{"formula": "antiferroelectric potassium cyanide", "xc": "vdW-DF3-opt1", "conventional cell volume (Z = 2) [Å³]": 127.7, "volume per atom [Å³]": 21.28}
{"formula": "triclinic GdLa3N4", "sg": "P1", "xc": "r2SCAN meta-GGA", "conventional cell volume [Å³]": 286.6, "number of atoms in the cell": 16}
{"formula": "monoclinic In2ScLuN4", "sg": "P2/m", "xc": "vdW-DF-C09", "conventional cell volume [Å³]": 100.3, "number of formula units Z": 1}
{"formula": "K2Pt", "sg": "Fm-3m", "xc": "PET-OMAD-S (machine-learned potential)", "conventional cell volume [Å³]": 418.5, "number of formula units Z": 4, "volume per atom [Å³]": 34.88}
{"formula": "cubic RuMn2Cr", "sg": "Fm-3m", "xc": "r2SCAN meta-GGA", "conventional cell volume [Å³]": 220.0, "number of atoms in the cell": 16, "volume per atom [Å³]": 13.75}
{"formula": "rhombohedral AlGa4N4As", "sg": "R3m", "xc": "PET-OMAD-S (machine-learned potential)", "conventional cell volume (hexagonal axes, Z = 3) [Å³]": 389.9}
{"formula": "NaAu6Ga4", "sg": "P-6m2", "xc": "r2SCAN meta-GGA", "conventional cell volume [Å³]": 202.7, "number of formula units Z": 1}
{"formula": "cubic iron monosilicide", "sg": "Fm-3m", "xc": "r2SCAN meta-GGA", "remark": "not the ground state; doubtful", "conventional cell volume (Z = 4) [Å³]": 111.6}
{"formula": "InCr2VO6", "sg": "R3", "xc": "r²SCAN+U", "conventional cell volume (hexagonal axes, 30 atoms) [Å³]": 315.6}
{"formula": "monoclinic C5FeO5", "sg": "C2/c", "xc": "HSE06+D3", "conventional cell volume (44 atoms) [Å³]": 699.7}
{"formula": "orthorhombic ordered Ga0.5Al0.5As0.25Sb0.75", "sg": "Fmm2", "xc": "BLYP", "conventional cell volume [Å³]": 968.8, "number of atoms in the cell": 32}
{"formula": "orthorhombic PtY3", "sg": "Cmcm", "xc": "r2SCAN meta-GGA", "conventional cell volume (16 atoms) [Å³]": 448.2}
{"formula": "orthorhombic cadmium aluminum oxide", "sg": "Imma", "xc": "HSE06 hybrid DFT", "conventional cell volume [Å³]": 294.6, "number of atoms in the cell": 28}
{"formula": "monoclinic TaCO4", "sg": "P2_1/c", "xc": "r2SCAN meta-GGA", "conventional cell volume (Z = 4) [Å³]": 312.2, "volume per atom [Å³]": 13.01}
{"formula": "tetragonal SnHfGe2O8", "sg": "I-4m2", "xc": "MACE-MPA-0 (machine-learned potential)", "conventional cell volume (Z = 2) [Å³]": 284.8}
{"formula": "hexagonal Al5Rh3", "sg": "P-6m2", "xc": "DFT (PBEsol)", "conventional cell volume (Z = 1) [Å³]": 116.1, "volume per atom [Å³]": 14.51}